Calculated properties

When TaNiPdPt (I-4m2) is calculated with r2SCAN meta-GGA, the shear modulus is 109 GPa, the tensile modulus is 285 GPa, the Poisson ratio is 0.31, the mass per unit volume is 15.7 g cm⁻³, the modulus of hydrostatic compression is 255 GPa and the universal elastic anisotropy (AU) is 0.66.

When HfMnIr2 (P4/mmm) is calculated with r2SCAN meta-GGA, the shear modulus is 101 GPa and the tensile modulus is 263 GPa.

When Hf4ZrN5 (I4/m) is calculated with r2SCAN meta-GGA, the shear modulus is 161 GPa, the tensile modulus is 405 GPa, the Poisson ratio is 0.26, the mass per unit volume is 12.4 g cm⁻³, the modulus of hydrostatic compression is 279 GPa and the universal elastic anisotropy (AU) is 0.50.

When Mo2Si4O7(PO4)4 (P-1) is calculated with r2SCAN+U, the shear modulus is 29.8 GPa, the tensile modulus is 68.1 GPa, the Poisson ratio is 0.14, the mass per unit volume is 2.89 g cm⁻³, the modulus of hydrostatic compression is 26.0 GPa and the universal elastic anisotropy (AU) is 2.7.

When CoCu2 (Cmcm) is calculated with r2SCAN meta-GGA, the shear modulus is 57.8 GPa, the tensile modulus is 155 GPa, the Poisson ratio is 0.34, the mass per unit volume is 9.12 g cm⁻³, the modulus of hydrostatic compression is 166 GPa and the universal elastic anisotropy (AU) is 0.61.

We ran r2SCAN meta-GGA on Pd2PtSn4 (R-3m) and found that its shear modulus is 35.3 GPa, its tensile modulus is 95.6 GPa, its Poisson ratio is 0.35, its mass per unit volume is 9.88 g cm⁻³, its modulus of hydrostatic compression is 109 GPa and its universal elastic anisotropy (AU) is 0.57.

We ran r2SCAN+rVV10 on In2ZrS3 (P2_1/m) and found that its shear modulus is 13.9 GPa, its tensile modulus is 35.2 GPa, its Poisson ratio is 0.27, its mass per unit volume is 4.71 g cm⁻³, its modulus of hydrostatic compression is 23.6 GPa and its universal elastic anisotropy (AU) is 3.4.

We ran r2SCAN meta-GGA on La2MnZnN (P4/mmm) and found that its shear modulus is 48.6 GPa, its tensile modulus is 121 GPa, its Poisson ratio is 0.25, its mass per unit volume is 6.43 g cm⁻³, its modulus of hydrostatic compression is 79.3 GPa and its universal elastic anisotropy (AU) is 0.67.

We ran r2SCAN+rVV10 on BaCaI4 (P2/c) and found that its shear modulus is 9 GPa and its tensile modulus is 23 GPa.

When Sc2CoNi (P4/mmm) is calculated with r2SCAN meta-GGA, the shear modulus is 59.8 GPa, the tensile modulus is 152 GPa, the Poisson ratio is 0.27, the mass per unit volume is 5.53 g cm⁻³, the modulus of hydrostatic compression is 109 GPa and the universal elastic anisotropy (AU) is 0.02.

When Cu2InSeS2 (Cc) is calculated with r2SCAN meta-GGA, the shear modulus is 23 GPa and the tensile modulus is 63 GPa.

We ran r2SCAN meta-GGA on Lu3Au3Sb4 (I-43d) and found that its shear modulus is 41.4 GPa, its tensile modulus is 108 GPa, its Poisson ratio is 0.30, its mass per unit volume is 11.3 g cm⁻³, its modulus of hydrostatic compression is 90.1 GPa and its universal elastic anisotropy (AU) is 0.00.

We ran r2SCAN meta-GGA on ZrVRu (Imma) and found that its shear modulus is 62.5 GPa, its tensile modulus is 169 GPa, its Poisson ratio is 0.36, its mass per unit volume is 8.25 g cm⁻³, its modulus of hydrostatic compression is 195 GPa and its universal elastic anisotropy (AU) is 0.48.

We ran r2SCAN+rVV10 on CaLa2MgN (P4/mmm) and found that its shear modulus is 33.9 GPa, its tensile modulus is 84.3 GPa, its Poisson ratio is 0.24, its mass per unit volume is 4.43 g cm⁻³, its modulus of hydrostatic compression is 53.5 GPa and its universal elastic anisotropy (AU) is 0.22.

When Y2Zr2O7 (Fd-3m) is calculated with r2SCAN meta-GGA, the shear modulus is 97 GPa and the tensile modulus is 245 GPa.

When SrCaRh2Si2 (P4mm) is calculated with r2SCAN meta-GGA, the shear modulus is 36.6 GPa, the tensile modulus is 85.6 GPa, the Poisson ratio is 0.17, the mass per unit volume is 4.84 g cm⁻³, the modulus of hydrostatic compression is 24.4 GPa and the universal elastic anisotropy (AU) is 5.0.